DFT results

compound  symmetry  system  functional  result
NiCoMn2  P4/mmm, #123  -  PBEsol  volume per atom 12 Å3/atom
AuIn2Sb3  Cm, #8  In-site Si, 1/10 substitution  PBEsol  density of electronic states g(E) within roughly 0.4 eV on either side of the Fermi level 0.458 states/eV per atom
L10 CuNi  -  -  MACE-MPA-0 (machine-learned potential)  lowest zone-center optical phonon frequency (negative if imaginary) 177.4 cm⁻¹
Pd5Ba  P6/mmm, #191  -  PBEsol with the coupling to phonons  Sommerfeld coefficient 17.57 mJ/(mol K²)